First-principles data

At the HSE06 level, a Fe interstitial defect (Fe(i)) in anatase (titanium(IV) oxide) (remark: further charges may be stable) shows an emission bandwidth at 300 K for electron capture by a center of charge +4 of 0.75 eV.

At the r2SCAN+rVV10 with HSE06 band edges level, Fe on In's site in InAlTe3 [Cc] shows an emission bandwidth at 300 K for electron capture by a center of charge 0 of 0.21 eV.

According to r2SCAN with HSE06 band edges, Fe on Nb's site in ferroelectric LiNbO3 [R3c] (remark: further charges may be stable) has an emission bandwidth at 300 K for electron capture by a center of charge 0 of 0.71 eV.

According to r2SCAN with HSE06 band edges, an O-site vacancy (VO) in Y2OS2 [P21/c, #14] (remark: further charges may be stable) has a full width at half maximum of the emission band at 300 K for hole capture at charge +1 of 0.48 eV.

At the r2SCAN with HSE06 band edges level, a Ni atom occupying a Ge lattice site (NiGe) in alpha-trigermanium tetranitride (multiplicity 6, Wyckoff letter c, fractional position 0.08, 0.51, 0) (remark: further charges may be stable) shows an emission bandwidth at 300 K for electron capture by a center of charge 0 of 0.48 eV.

According to r2SCAN with HSE06 band edges, a S-site vacancy (VS) in Zn3TeS2 [Cc, #9] (on the 4a site, fractional coordinates 0.4, 0.26, 0.64) has a full width at half maximum of the emission band at 300 K for hole capture at charge +1 of 0.54 eV.

At the r2SCAN with HSE06 band edges level, Zn vacancy in MgZn3O4 [Cm] (site 2a at 0.5 0 0.49) (remark: further charges may be stable) shows an emission bandwidth at 300 K for electron capture by a center of charge -1 of 0.50 eV.

According to r2SCAN with HSE06 band edges, antisite Si on the Mg sublattice (SiMg) in tetragonal dibarium magnesium disilicate (remark: further charges may be stable) has a full width at half maximum of the emission band at 300 K for hole capture at charge 0 of 0.87 eV.

According to r2SCAN with HSE06 band edges, a N atom occupying an O lattice site (NO) in bismuth(III) selenite (Bi2(SeO3)3) [P21/c, #14] (4e Wyckoff site, (x, y, z) = (0.49, 0.03, 0.3)) has an emission bandwidth at 300 K for electron capture by a center of charge 0 of 0.64 eV.

According to r2SCAN+rVV10 with HSE06 band edges, antisite S on the Sb sublattice (SSb) in Ca2Sb2S5 [P21/c, #14] (4e Wyckoff site, (x, y, z) = (0.38, 0.66, 0.95)) has an emission bandwidth at 300 K for electron capture by a center of charge 0 of 0.42 eV.

According to r2SCAN with HSE06 band edges, a F atom occupying an O lattice site (FO) in β-magnesium molybdate [C2/m, #12] (8j site at (0.14, 0.36, 0.61)) (remark: further charges may be stable) has a full width at half maximum of the emission band at 300 K for hole capture at charge 0 of 0.70 eV.

According to r2SCAN+rVV10 with HSE06 band edges, an As atom occupying a Se lattice site (AsSe) in barium diselenide (BaSe2) [C2/c, #15] has a full width at half maximum of the emission band at 300 K for hole capture at charge -1 of 0.35 eV.